Simulation summary

Q: What does HSE06 + spin-orbit coupling give for aluminum germanide (Al6Ge5) in R-3c, no. 167?
A: The undoped Seebeck coefficient (600 K) is -205 μV/K and the undoped Seebeck coefficient (900 K) is -133 μV/K.

Q: What does r2SCAN + spin-orbit coupling give for Sr2ZnSbN in P21/m (remark: The undoped crystal's own electrons and holes change the coefficient by 10 μV/K or more up to 10¹⁹ per cm³ at 900 K, and the second set's often at heavier doping and lower temperature too. Those values hang on the gap, and on giving electrons and holes the same relaxation time. r2SCAN usually makes a gap too narrow. HSE06 gives these bands a gap of 1.00 eV)?
A: The undoped Seebeck coefficient (600 K) is 330 μV/K and the undoped Seebeck coefficient (900 K) is 246 μV/K.

Q: What does HSE06 + spin-orbit coupling give for lutetium rhodium carbide (LuRh3C) in Pm-3m, no. 221?
A: The undoped Seebeck coefficient (300 K) is -11 μV/K, the undoped Seebeck coefficient (600 K) is -7 μV/K and the undoped Seebeck coefficient (900 K) is 8 μV/K.

Task: estimate the HSE06 + spin-orbit coupling result for Ag2SnTe2Se in Cmc21, no. 36.
Answer: undoped Seebeck coefficient (c, 300 K) -450 μV/K, undoped Seebeck coefficient (c, 600 K) -242 μV/K and undoped Seebeck coefficient (c, 900 K) -159 μV/K

Task: estimate the HSE06 + spin-orbit coupling result for ZnIn3AsSe4 in P1, no. 1.
Answer: undoped Seebeck coefficient (900 K) -595 μV/K

Task: estimate the r2SCAN + spin-orbit coupling result for MgGeSe2 in P-3m1, no. 164 (remark: The undoped crystal's own electrons and holes change the coefficient by 10 μV/K or more up to 10¹⁸ per cm³ at 900 K, and the second set's often at heavier doping and lower temperature too. Those values hang on the gap, and on giving electrons and holes the same relaxation time. r2SCAN usually makes a gap too narrow. HSE06 gives these bands a gap of 1.33 eV).
Answer: undoped Seebeck coefficient (a, 600 K) -538 μV/K, undoped Seebeck coefficient (a, 900 K) -265 μV/K, undoped Seebeck coefficient (c, 600 K) -249 μV/K and undoped Seebeck coefficient (c, 900 K) -359 μV/K

Q: What does r2SCAN + spin-orbit coupling give for Sn3GeO8 in Immm?
A: The undoped Seebeck coefficient (a, 900 K) is -874 μV/K, the undoped Seebeck coefficient (b, 900 K) is -765 μV/K and the undoped Seebeck coefficient (c, 900 K) is -767 μV/K.

Q: What does r2SCAN + spin-orbit coupling give for AuSbO3 in C2/m, no. 12 (remark: The undoped crystal's own electrons and holes change the coefficient by 10 μV/K or more up to 10²⁰ per cm³ at 300 K, up to 10²⁰ at 600 K and up to 10²¹ at 900 K, and the second set's often at heavier doping and lower temperature too. Those values, of which some even have their sign reversed, hang on the overlap, and on giving electrons and holes the same relaxation time. r2SCAN can close a real gap. HSE06 gives these bands a gap of 0.44 eV)?
A: The undoped Seebeck coefficient (300 K) is -12 μV/K, the undoped Seebeck coefficient (600 K) is -26 μV/K and the undoped Seebeck coefficient (900 K) is -33 μV/K.

Q: What does HSE06 + spin-orbit coupling give for scandium indium selenide (ScInSe2) in R-3m, no. 166?
A: The undoped Seebeck coefficient (c, 600 K) is 309 μV/K and the undoped Seebeck coefficient (c, 900 K) is 246 μV/K.

Task: estimate the HSE06 + spin-orbit coupling result for ZrGeSe3S in Cmc21, no. 36.
Answer: undoped Seebeck coefficient (a, 600 K) -639 μV/K, undoped Seebeck coefficient (a, 900 K) -465 μV/K, undoped Seebeck coefficient (b, 600 K) 253 μV/K, undoped Seebeck coefficient (b, 900 K) 276 μV/K, undoped Seebeck coefficient (c, 600 K) 918 μV/K and undoped Seebeck coefficient (c, 900 K) 688 μV/K

Q: What does r2SCAN + spin-orbit coupling give for Ag2ScInO4 in P-3m1 (remark: The undoped crystal's own electrons and holes change the coefficient by 10 μV/K or more up to 10¹⁸ per cm³ at 900 K, and the second set's often at heavier doping and lower temperature too. Those values hang on the gap, and on giving electrons and holes the same relaxation time. r2SCAN usually makes a gap too narrow. HSE06 gives these bands a gap of 2.16 eV)?
A: The undoped Seebeck coefficient (900 K) is -355 μV/K.

Q: What does r2SCAN + spin-orbit coupling give for Ag2CdSiSeS3 in Cm, no. 8 (remark: The undoped crystal's own electrons and holes change the coefficient by 10 μV/K or more up to 10¹⁸ per cm³ at 900 K, and the second set's often at heavier doping and lower temperature too. Those values hang on the gap, and on giving electrons and holes the same relaxation time. r2SCAN usually makes a gap too narrow. HSE06 gives these bands a gap of 1.85 eV)?
A: The undoped Seebeck coefficient (900 K) is -487 μV/K.

Q: What does HSE06 + spin-orbit coupling give for majindeite (Mg2Mo3O8)?
A: The undoped Seebeck coefficient (900 K) is -262 μV/K.

Q: What does r2SCAN + spin-orbit coupling give for Ag2CdGeTe2Se2 in Fmm2, no. 42 (remark: The undoped crystal's own electrons and holes change the coefficient by 10 μV/K or more up to 10¹⁹ per cm³ at 300 K, up to 10²⁰ at 600 K and up to 10²⁰ at 900 K, and the second set's often at heavier doping and lower temperature too. Those values, of which some even have their sign reversed, hang on the gap, and on giving electrons and holes the same relaxation time. r2SCAN usually makes a gap too narrow. HSE06 gives these bands a gap of 0.41 eV)?
A: The undoped Seebeck coefficient (c, 300 K) is -87 μV/K, the undoped Seebeck coefficient (c, 600 K) is -104 μV/K and the undoped Seebeck coefficient (c, 900 K) is -116 μV/K.

Task: estimate the r2SCAN+U + spin-orbit coupling result for SrNiTeO6 in P312, no. 149 (remark: The holes are so heavy that they may hop rather than move in bands, which the calculation assumes).
Answer: undoped Seebeck coefficient (a, 900 K) -610 μV/K and undoped Seebeck coefficient (c, 900 K) 193 μV/K

Task: estimate the r2SCAN + spin-orbit coupling result for LiBiPd2O4 in P4/nmm (remark: The undoped crystal's own electrons and holes change the coefficient by 10 μV/K or more up to 10¹⁸ per cm³ at 600 K and up to 10¹⁹ at 900 K, and the second set's often at heavier doping and lower temperature too. Those values, of which some even have their sign reversed, hang on the gap, and on giving electrons and holes the same relaxation time. r2SCAN usually makes a gap too narrow. HSE06 gives these bands a gap of 1.66 eV).
Answer: undoped Seebeck coefficient (300 K) -328 μV/K, undoped Seebeck coefficient (600 K) -199 μV/K and undoped Seebeck coefficient (900 K) -165 μV/K

Q: What does r2SCAN + spin-orbit coupling give for SiTe2 in I-42d (remark: The undoped crystal's own electrons and holes change the coefficient by 10 μV/K or more up to 10¹⁸ per cm³ at 900 K, and the second set's often at heavier doping and lower temperature too. Those values hang on the gap, and on giving electrons and holes the same relaxation time. r2SCAN usually makes a gap too narrow. HSE06 gives these bands a gap of 1.35 eV)?
A: The undoped Seebeck coefficient (a, 600 K) is -100 μV/K, the undoped Seebeck coefficient (a, 900 K) is -80 μV/K, the undoped Seebeck coefficient (c, 600 K) is -93 μV/K and the undoped Seebeck coefficient (c, 900 K) is -191 μV/K.

Task: estimate the r2SCAN + spin-orbit coupling result for CdP4 in P21/c (remark: The undoped crystal's own electrons and holes change the coefficient by 10 μV/K or more up to 10¹⁹ per cm³ at 900 K, and the second set's often at heavier doping and lower temperature too. Those values hang on the gap, and on giving electrons and holes the same relaxation time. r2SCAN usually makes a gap too narrow. HSE06 gives these bands a gap of 1.03 eV).
Answer: undoped Seebeck coefficient (best conducting, 300 K) 761 μV/K, undoped Seebeck coefficient (best conducting, 600 K) 465 μV/K, undoped Seebeck coefficient (best conducting, 900 K) 365 μV/K, undoped Seebeck coefficient (second, 300 K) 462 μV/K, undoped Seebeck coefficient (second, 600 K) -332 μV/K and undoped Seebeck coefficient (second, 900 K) -223 μV/K

Task: estimate the r2SCAN + spin-orbit coupling result for lanthanum iridium boride (LaIr4B4) in P42/n, no. 86 (remark: The undoped crystal's own electrons and holes change the coefficient by 10 μV/K or more up to 10²¹ per cm³ at 300 K, up to 10²¹ at 600 K and up to 10²¹ at 900 K, and the second set's often at heavier doping and lower temperature too. Those values, of which some even have their sign reversed, hang on the overlap, and on giving electrons and holes the same relaxation time. r2SCAN can close a real gap. HSE06 gives these bands no gap).
Answer: undoped Seebeck coefficient (a, 300 K) -31 μV/K, undoped Seebeck coefficient (a, 600 K) -49 μV/K, undoped Seebeck coefficient (a, 900 K) -55 μV/K, undoped Seebeck coefficient (c, 300 K) 18 μV/K, undoped Seebeck coefficient (c, 600 K) 31 μV/K and undoped Seebeck coefficient (c, 900 K) 42 μV/K

Q: What does HSE06 + spin-orbit coupling give for Cu2ZnSiSe4 in I-42m, no. 121?
A: The undoped Seebeck coefficient (900 K) is -532 μV/K.

Task: estimate the HSE06 + spin-orbit coupling result for Sb2Se3 in R-3c.
Answer: undoped Seebeck coefficient (300 K) -37 μV/K, undoped Seebeck coefficient (600 K) -22 μV/K and undoped Seebeck coefficient (900 K) -13 μV/K

Task: estimate the r2SCAN + spin-orbit coupling result for barium copper scandium telluride (BaCuScTe3) in Cmcm, no. 63 (remark: The undoped crystal's own electrons and holes change the coefficient by 10 μV/K or more up to 10¹⁹ per cm³ at 600 K and up to 10¹⁹ at 900 K, and the second set's often at heavier doping and lower temperature too. Those values hang on the gap, and on giving electrons and holes the same relaxation time. r2SCAN usually makes a gap too narrow. HSE06 gives these bands a gap of 0.60 eV).
Answer: undoped Seebeck coefficient (c, 300 K) 294 μV/K, undoped Seebeck coefficient (c, 600 K) 190 μV/K and undoped Seebeck coefficient (c, 900 K) 175 μV/K

Task: estimate the r2SCAN + spin-orbit coupling result for barium palladium oxide (Ba2PdO3) in Immm, no. 71 (remark: The undoped crystal's own electrons and holes change the coefficient by 10 μV/K or more up to 10¹⁸ per cm³ at 300 K, up to 10²⁰ at 600 K and up to 10²⁰ at 900 K, and the second set's often at heavier doping and lower temperature too. Those values, of which some even have their sign reversed, hang on the gap, and on giving electrons and holes the same relaxation time. r2SCAN usually makes a gap too narrow. HSE06 gives these bands a gap of 1.70 eV).
Answer: undoped Seebeck coefficient (c, 300 K) -620 μV/K, undoped Seebeck coefficient (c, 600 K) -361 μV/K and undoped Seebeck coefficient (c, 900 K) -264 μV/K

Task: estimate the HSE06 + spin-orbit coupling result for calcium tin telluride (Ca3SnTe4) in P4/mmm, no. 123.
Answer: undoped Seebeck coefficient (a, 600 K) 91 μV/K and undoped Seebeck coefficient (a, 900 K) 40 μV/K

Q: What does r2SCAN + spin-orbit coupling give for chalcopyrite LiGaTe2?
A: The undoped Seebeck coefficient (a, 900 K) is 98 μV/K and the undoped Seebeck coefficient (c, 900 K) is 350 μV/K.

Task: estimate the r2SCAN + spin-orbit coupling result for strontium calcium bismuth oxide (Sr2Ca2Bi2O) in I4/mmm, no. 139 (remark: The undoped crystal's own electrons and holes change the coefficient by 10 μV/K or more up to 10¹⁸ per cm³ at 900 K, and the second set's often at heavier doping and lower temperature too. Those values hang on the gap, and on giving electrons and holes the same relaxation time. r2SCAN usually makes a gap too narrow. HSE06 gives these bands a gap of 0.75 eV).
Answer: undoped Seebeck coefficient (300 K) -90 μV/K, undoped Seebeck coefficient (600 K) -46 μV/K and undoped Seebeck coefficient (900 K) -28 μV/K

Q: What does r2SCAN + spin-orbit coupling give for NdPdAs in P63/mmc (remark: The undoped crystal's own electrons and holes change the coefficient by 10 μV/K or more up to 10²⁰ per cm³ at 300 K, up to 10²¹ at 600 K and up to 10²¹ at 900 K, and the second set's often at heavier doping and lower temperature too. Those values, of which some even have their sign reversed, hang on the overlap, and on giving electrons and holes the same relaxation time. r2SCAN can close a real gap. In the DFT code and without spin-orbit coupling, HSE06 gives these bands no gap)?
A: The undoped Seebeck coefficient (300 K) is -7 μV/K, the undoped Seebeck coefficient (600 K) is -13 μV/K and the undoped Seebeck coefficient (900 K) is -15 μV/K.

Task: estimate the r2SCAN + spin-orbit coupling result for CsSnSe3 in P-1 (remark: The undoped crystal's own electrons and holes change the coefficient by 10 μV/K or more up to 10¹⁸ per cm³ at 900 K, and the second set's often at heavier doping and lower temperature too. Those values hang on the gap, and on giving electrons and holes the same relaxation time. r2SCAN usually makes a gap too narrow. HSE06 gives these bands a gap of 1.89 eV).
Answer: undoped Seebeck coefficient (best conducting, 900 K) -703 μV/K, undoped Seebeck coefficient (second, 900 K) -508 μV/K and undoped Seebeck coefficient (third, 900 K) -42 μV/K

Task: estimate the r2SCAN + spin-orbit coupling result for BaScS2F in P4/mmm, no. 123.
Answer: undoped Seebeck coefficient (900 K) -243 μV/K

Q: What does r2SCAN + spin-orbit coupling give for Cu2ZnSnTeSe3 in Cm (remark: The undoped crystal's own electrons and holes change the coefficient by 10 μV/K or more up to 10¹⁹ per cm³ at 300 K, up to 10²⁰ at 600 K and up to 10²⁰ at 900 K, and the second set's often at heavier doping and lower temperature too. Those values, of which some even have their sign reversed, hang on the overlap, and on giving electrons and holes the same relaxation time. r2SCAN can close a real gap. HSE06 gives these bands a gap of 0.48 eV)?
A: The undoped Seebeck coefficient (300 K) is -32 μV/K, the undoped Seebeck coefficient (600 K) is -44 μV/K and the undoped Seebeck coefficient (900 K) is -39 μV/K.

Q: What does r2SCAN + spin-orbit coupling give for BaCaSn in Pnma (remark: The undoped crystal's own electrons and holes change the coefficient by 10 μV/K or more up to 10¹⁹ per cm³ at 600 K and up to 10²⁰ at 900 K, and the second set's often at heavier doping and lower temperature too. Those values, of which some even have their sign reversed, hang on the gap, and on giving electrons and holes the same relaxation time. r2SCAN usually makes a gap too narrow. HSE06 gives these bands a gap of 0.57 eV)?
A: The undoped Seebeck coefficient (c, 300 K) is -809 μV/K, the undoped Seebeck coefficient (c, 600 K) is -446 μV/K and the undoped Seebeck coefficient (c, 900 K) is -327 μV/K.

Q: What does r2SCAN + spin-orbit coupling give for zirconium selenide (ZrSe3) in P21/m, no. 11 (remark: The undoped crystal's own electrons and holes change the coefficient by 10 μV/K or more up to 10¹⁸ per cm³ at 600 K and up to 10¹⁹ at 900 K, and the second set's often at heavier doping and lower temperature too. Those values, of which some even have their sign reversed, hang on the gap, and on giving electrons and holes the same relaxation time. r2SCAN usually makes a gap too narrow. HSE06 gives these bands a gap of 0.93 eV)?
A: The undoped Seebeck coefficient (best conducting, 300 K) is -1058 μV/K, the undoped Seebeck coefficient (best conducting, 600 K) is -633 μV/K, the undoped Seebeck coefficient (best conducting, 900 K) is -487 μV/K, the undoped Seebeck coefficient (second, 300 K) is 1056 μV/K, the undoped Seebeck coefficient (second, 600 K) is 598 μV/K and the undoped Seebeck coefficient (second, 900 K) is 442 μV/K.